Computed values

TASK predicts that a sheet of CoTe [P4/nmm] (2 layers) has a density of states within about 0.2 eV of the Fermi energy of 0.960 states/eV per atom.

DFT (LDA) gives tetragonal HfSb₂ [P4/nmm, tetragonal] a density of states within about 0.2 eV of the Fermi energy of 0.381 states/eV per atom.

r²SCAN+rVV10 predicts that LaPd2Al3 [P6/mmm] has a density of states within about 0.2 eV of the Fermi energy of 0.426 states/eV per atom.

DFT-r2SCAN predicts that rhombohedral Ru₄VSc₃ [R3̄m, rhombohedral] (-1.5% (0001) biaxial strain) has a density of states within about 0.2 eV of the Fermi energy of 0.511 states/eV per atom, a strain energy Es of 6.084 meV/atom and a direction-averaged in-plane stress σip (positive for tension) of -4.165 GPa.

DFT-r2SCAN predicts that tetragonal IrLaSiN [P4/nmm, tetragonal] has a density of states within about 0.2 eV of the Fermi energy of 0.274 states/eV per atom.

WC predicts that CuGeTe [Pmn21] has a density of states within about 0.2 eV of the Fermi energy of 0.474 states/eV per atom.

LAK predicts that tetragonal CdGaFe₆ [P4/mmm, tetragonal] has a density of states within about 0.2 eV of the Fermi energy of 0.721 states/eV per atom, a spin polarization near the Fermi level of -55.51 % and a largest atomic spin magnetic moment of 2.877 μ_B.

DFT (LDA) gives rhombohedral Al₃AuZr₂ [R3̄m, rhombohedral] a density of states within about 0.2 eV of the Fermi energy of 0.737 states/eV per atom.

DFT-PBEsol predicts that trigonal In₃As₂Sb [P3̄m1, trigonal] (+2.4% axial strain in the [0001] direction) has a density of states within about 0.2 eV of the Fermi energy of 0.480 states/eV per atom, a strain energy Es of 2.107 meV/atom and a σ (uniaxial, tension positive) of 1.196 GPa.

mBEEF gives GaAlO2 [R-3m] (-1.2% uniaxial strain along [1-100]) a density of states within about 0.2 eV of the Fermi energy of 0.021 states/eV per atom, a strain energy Es of 1.211 meV/atom and a σ (uniaxial, tension positive) of -4.069 GPa.

DFT (LDA) predicts that zircon-type VYbO₄(100) surface (t_film = 10.5 Å) has a density of states within about 0.2 eV of the Fermi energy of 1.789 states/eV per atom, a spin polarization near the Fermi level of -99.38 % and a largest atomic spin magnetic moment of 0.821 μ_B.

AM05 predicts that hexagonal TiO [P6̄m2, hexagonal] has a density of states within about 0.2 eV of the Fermi energy of 0.035 states/eV per atom.